Computed values

Pd$_3$BiP in Pnma was studied in DFT (r2SCAN), where its interband contribution to ε$_2$ at 3 eV equals 15 and its interband contribution to ε$_2$ at 5 eV equals 7.7. Within r2SCAN+rVV10 shifted to the HSE06 gap, C$_{15}$H$_{15}$NO$_4$ in P$\bar{1}$ is found to have a calculated energy difference ΔE (absorption onset minus band gap) of 0.67 eV, a direct absorption edge (α = 10 μm⁻¹) of 4.40 eV, a 589 nm absorption coefficient due to k-conserving transitions of 0.00 per μm and an ideal solar cell efficiency for a 0.5 μm thick absorber with direct absorption only of 3.5 %. Mn$_2$NiRh$_9$ in P4/mmm was studied in r2SCAN + SOC, where its μ$_{orb}$ of Ni (spins ∥ c) equals 0.053 μB and its local orbital moment on Ni for spin quantisation along the a axis equals 0.053 μB. Within DFT (r2SCAN), Co2Al3Si in Fd-3m is found to have a modulus of rigidity of 107 GPa, an elastic modulus of 264 GPa, a Poisson ratio (ν) of 0.23, a ρ of 5.04 g cm⁻³, a hydrostatic bulk modulus of 165 GPa and a universal anisotropy factor A$_U$ of 0.02. Within r2SCAN+rVV10, C$_5$H$_5$CdIN$_6$O in P2$_1$/c is found to have a mean Bader effective charge Q$_B$ of Cd of 1.23 e, a mean Bader effective charge Q$_B$ of C of 0.68 e, a mean Bader effective charge Q$_B$ of O of -1.24 e, a mean Bader effective charge Q$_B$ of N of -0.73 e, a mean Bader effective charge Q$_B$ of H of 0.32 e and a mean Bader effective charge Q$_B$ of I of -0.58 e. Within DFT (r2SCAN), Ti2FeIr2CuIn2 in P-4m2 is found to have a Neel temperature of 664 K, a mean-field critical temperature of 857 K and an energy width of the spin-wave spectrum of 363 meV. Measurements on BiI (C2/m) find a formation enthalpy of -13.33 kcal/mol (298 K). Within rev-vdW-DF2, beta-BiI in C2/m is found to have a ΔE$_f$ of -0.51 eV per atom. Within DFT (r2SCAN), Dy$_3$CuSiSe$_7$ in P6$_3$ is found to have an in-plane (ab) hole effective mass of 0.74 m₀ and a m*$_h$,∥c of 3.7 m₀.